{"compound": "wolframite-type scandium tantalate", "method": "DFT-PBEsol", "cell volume V [Å³]": 139.2, "number of formula units Z": 2, "volume per atom [Å³]": 11.60}
{"compound": "MgPbS₂", "space_group": "P4/mmm", "method": "DFT (LDA)", "unit cell volume [Å³]": 88.37, "number of atoms in the cell": 4}
{"compound": "KInThCl₆", "space_group": "P6̄2c", "method": "r²SCAN+rVV10", "unit cell volume [Å³]": 470.5, "number of formula units Z": 2}
{"compound": "Be₂SnSiAs₄", "space_group": "C2", "method": "r²SCAN+rVV10", "unit cell volume [Å³]": 650.6, "number of atoms in the cell": 32}
{"compound": "GeBi₄Te₇", "space_group": "P3̄m1", "method": "DFT (LDA)", "unit cell volume (Z = 1) [Å³]": 372.8}
{"compound": "ScMnSi", "space_group": "P4/nmm", "method": "DFT-r2SCAN", "conventional cell volume (6 atoms) [Å³]": 100.3}
{"compound": "CoNi", "space_group": "Pm-3m", "method": "DFT-PBEsol", "unit cell volume (Z = 1) [Å³]": 21.05}
{"compound": "K₂AsP₂", "space_group": "Fmmm", "method": "r²SCAN+rVV10", "conventional cell volume [Å³]": 1158, "number of atoms in the cell": 40, "volume per atom [Å³]": 28.95}